* B2Ca2O5 in P21/c, no. 14: DFT (r2SCAN) vertical energy spacing from the valence band edge to the next band below 0.07 eV, minimum energy separation to the next conduction band for states near the CBM 0.41 eV, smallest energy separation to the next band among states near the valence band maximum 0.00 eV, abs(Ec↑ − Ec↓) 0.00 eV, abs(Ev↑ − Ev↓) 0.00 eV